Within r²SCAN+rVV10, the FeGa2S4 bilayer (remark: this method failed a lab check: work of separation) is found to have a work of separation of 0.263 J m⁻².

the HfO2 (001) (baddeleyite structure)/TiAl (101) interface was studied in r²SCAN+rVV10 (remark: this method failed a lab check: a work of adhesion's change between two substrates), where its work of separation equals 1.86 J m⁻², its work of adhesion Wad (at most 2γ_metal) equals 1.86 J m⁻² and its wetting angle θ equals 95 deg.

a Pnma BaCl2 (001)/P2_1/m In6S7 (001) junction was studied in r²SCAN+rVV10, where its work of separation equals 0.31 J m⁻², its shortest distance across the interface equals 2.73 Å and its interface dipole Δ equals -0.42 eV.

Within r²SCAN+rVV10, a Fm-3m VN (100)/Pnma LaLuO3 (100) junction (remark: this method failed a lab check: work of separation) is found to have a work of separation of 1.26 J m⁻².